First-principles data

| crystal | space group | method | result |
|---|---|---|---|
| C10H6Cl4GaNSe2 | P-1 | r2SCAN+rVV10 | average Bader volume of N 14.7 Å³; average Bader volume of H 6.3 Å³; average Bader volume of Ga 10.7 Å³; average Bader volume of C 10.3 Å³; average Bader volume of Se 26.3 Å³; average Bader volume of Cl 33.1 Å³ |
| Cu2ZnGa | Fm-3m | DFT (r2SCAN) | average Bader volume of Cu 12.6 Å³; average Bader volume of Zn 12.0 Å³; average Bader volume of Ga 13.7 Å³ |
| Np2O2Cl4F | C2/m | r2SCAN+U | average Bader volume of Np 16.9 Å³; average Bader volume of O 16.4 Å³; average Bader volume of Cl 30.8 Å³; average Bader volume of F 15.7 Å³ |
| Ca2GeN | Cmcm | DFT (r2SCAN) | average Bader volume of Ca 13.7 Å³; average Bader volume of Ge 31.4 Å³; average Bader volume of N 19.6 Å³ |
| PdScSr | P4/nmm | DFT (r2SCAN) | average Bader volume of Sr 24.7 Å³; average Bader volume of Sc 13.7 Å³; average Bader volume of Pd 45.7 Å³ |
| GaIn2Ir2 | Ibam | DFT (r2SCAN) | average Bader volume of Ir 21.2 Å³; average Bader volume of In 17.4 Å³; average Bader volume of Ga 13.2 Å³ |
| Mg5Ga | Cmmm | DFT (r2SCAN) | average Bader volume of Mg 14.6 Å³; average Bader volume of Ga 52.5 Å³ |
| Li5AlSi2O8 | C2 | DFT (r2SCAN) | average Bader volume of Li 3.1 Å³; average Bader volume of Al 3.5 Å³; average Bader volume of Si 2.8 Å³; average Bader volume of O 17.2 Å³ |
| KTh2V3O12 | C2/c | DFT (r2SCAN) | average Bader volume of K 21.0 Å³; average Bader volume of Th 17.0 Å³; average Bader volume of V 7.5 Å³; average Bader volume of O 15.5 Å³ |
| NiLuB4 | Pbam | DFT (r2SCAN) | average Bader volume of Lu 11.8 Å³; average Bader volume of Ni 9.8 Å³; average Bader volume of B 8.4 Å³ |
| SnGaPd6Ba2 | C2/m | DFT (r2SCAN) | average Bader volume of Ba 27.0 Å³; average Bader volume of Pd 22.7 Å³; average Bader volume of Ga 16.2 Å³; average Bader volume of Sn 23.1 Å³ |
| Bi2RhNi | P-3m1 | DFT (r2SCAN) | average Bader volume of Ni 13.7 Å³; average Bader volume of Rh 19.0 Å³; average Bader volume of Bi 24.0 Å³ |
| RhRuCrSi | F-43m | DFT (r2SCAN) | average Bader volume of Cr 9.1 Å³; average Bader volume of Ru 15.8 Å³; average Bader volume of Rh 15.7 Å³; average Bader volume of Si 11.2 Å³ |
| C10H10Cl2CoN2O2 | C2/c | r2SCAN+rVV10 | average Bader volume of N 12.8 Å³; average Bader volume of H 5.5 Å³; average Bader volume of Co 12.1 Å³; average Bader volume of C 9.5 Å³; average Bader volume of O 16.1 Å³; average Bader volume of Cl 34.2 Å³ |
| C12H9Cl4NO | P-1 | r2SCAN+rVV10 | average Bader volume of C 10.0 Å³; average Bader volume of H 5.3 Å³; average Bader volume of O 15.9 Å³; average Bader volume of N 14.5 Å³; average Bader volume of Cl 29.0 Å³ |
| TaAm2AlO6 | I4/m | DFT (r2SCAN) | average Bader volume of Al 3.2 Å³; average Bader volume of Am 18.2 Å³; average Bader volume of Ta 9.0 Å³; average Bader volume of O 11.6 Å³ |
| TaK2F7 | Pnma | DFT (r2SCAN) | average Bader volume of K 19.2 Å³; average Bader volume of Ta 8.6 Å³; average Bader volume of F 15.3 Å³ |
| K2PtC4N4 | Pccn | DFT (r2SCAN) | average Bader volume of K 21.3 Å³; average Bader volume of Pt 20.6 Å³; average Bader volume of C 11.5 Å³; average Bader volume of N 23.6 Å³ |
| Al2CuLa8 | C2/m | DFT (r2SCAN) | average Bader volume of La 30.1 Å³; average Bader volume of Cu 28.4 Å³; average Bader volume of Al 34.7 Å³ |
| InFe2BiO6 | R3 | r2SCAN+U | average Bader volume of Bi 16.8 Å³; average Bader volume of Fe 7.7 Å³; average Bader volume of In 12.4 Å³; average Bader volume of O 12.4 Å³ |
| Ga2InCa2 | Cmmm | DFT (r2SCAN) | average Bader volume of Ca 14.9 Å³; average Bader volume of In 38.7 Å³; average Bader volume of Ga 26.6 Å³ |
| Ra2AsBr | R-3m | r2SCAN+rVV10 | average Bader volume of Ra 35.6 Å³; average Bader volume of As 49.4 Å³; average Bader volume of Br 46.0 Å³ |
| In3Cu2Ca | Cmcm | DFT (r2SCAN) | average Bader volume of Ca 16.6 Å³; average Bader volume of Cu 17.3 Å³; average Bader volume of In 25.6 Å³ |
| Ni2SmSi2 | I4/mmm | DFT (r2SCAN) | average Bader volume of Sm 17.0 Å³; average Bader volume of Ni 13.9 Å³; average Bader volume of Si 15.7 Å³ |
| Pt6VTa | P4/mmm | DFT (r2SCAN) | average Bader volume of Ta 11.6 Å³; average Bader volume of V 9.6 Å³; average Bader volume of Pt 16.9 Å³ |
| Ni2AuSn | Pmmn | DFT (r2SCAN) | average Bader volume of Ni 11.7 Å³; average Bader volume of Au 18.4 Å³; average Bader volume of Sn 16.0 Å³ |
| BeCdSe2 | Cm | DFT (r2SCAN) | average Bader volume of Cd 21.0 Å³; average Bader volume of Be 2.5 Å³; average Bader volume of Se 32.9 Å³ |
| SbO5P | P2_12_12_1 | DFT (r2SCAN) | average Bader volume of Sb 8.5 Å³; average Bader volume of P 2.7 Å³; average Bader volume of O 15.0 Å³ |
| Sr6Ag2S | P21/c | DFT (r2SCAN) | average Bader volume of Sr 30.3 Å³; average Bader volume of Ag 66.4 Å³; average Bader volume of S 36.3 Å³ |
| ZnAu2Ba | Pnma | DFT (r2SCAN) | average Bader volume of Ba 25.5 Å³; average Bader volume of Au 26.9 Å³; average Bader volume of Zn 15.6 Å³ |
| PtMn2Ta | P4/mmm | DFT (r2SCAN) | average Bader volume of Ta 14.8 Å³; average Bader volume of Mn 11.6 Å³; average Bader volume of Pt 20.7 Å³ |
| Al11CoY | C2/m | DFT (r2SCAN) | average Bader volume of Y 16.4 Å³; average Bader volume of Co 24.1 Å³; average Bader volume of Al 15.6 Å³ |